At the r²SCAN's bands fitted to HSE06's (with spin-orbit coupling) level, Bi3W2AsO12 in P1 shows a HSE06+SOC band gap of the bands used of 3.29 eV. According to r²SCAN's bands fitted to HSE06's (with spin-orbit coupling), orthorhombic Sn3Te2Se in No. 62 (temperature: 900, bands: hse06, carriers: electrons, doping: 19) has a HSE06+SOC band gap of the bands used of 0.60 eV. According to r²SCAN's bands fitted to HSE06's (with spin-orbit coupling), Ac3InS6 in Cmc21 has a HSE06+SOC band gap of the bands used of 3.35 eV. According to r²SCAN's bands fitted to HSE06's (with spin-orbit coupling), α-gallia (temperature: 300, bands: hse06, carriers: electrons, doping: 19) has a HSE06+SOC band gap of the bands used of 4.62 eV. At the r²SCAN's bands fitted to HSE06's (with spin-orbit coupling) level, MgBeSe2 in I-42d shows a HSE06+SOC band gap of the bands used of 3.49 eV. At the r²SCAN's bands fitted to HSE06's (with spin-orbit coupling) level, cubic beryllium arsenide in No. 206 (temperature: 900, bands: hse06, carriers: holes, doping: 19) shows a HSE06+SOC band gap of the bands used of 1.15 eV. At the r²SCAN's bands fitted to HSE06's (with spin-orbit coupling) level, tetragonal CuAu2NbTe4 in No. 111 (temperature: 600, bands: hse06, carriers: electrons, doping: 19) shows a HSE06+SOC band gap of the bands used of 1.25 eV. At the r²SCAN's bands fitted to HSE06's (with spin-orbit coupling) level, MgSb2Te4 in R-3m shows a HSE06+SOC band gap of the bands used of 0.27 eV. At the r²SCAN's bands fitted to HSE06's (with spin-orbit coupling) level, orthorhombic lead chlorobromide in No. 62 shows a HSE06+SOC band gap of the bands used of 3.69 eV. According to r²SCAN's bands fitted to HSE06's (with spin-orbit coupling), monoclinic PbCu2O2 in No. 15 (temperature: 900, bands: hse06, carriers: electrons, doping: 19) has a HSE06+SOC band gap of the bands used of 1.57 eV. According to r²SCAN's bands fitted to HSE06's (with spin-orbit coupling), Ca3Bi2Te6 in R-3m has a HSE06+SOC band gap of the bands used of 0.27 eV.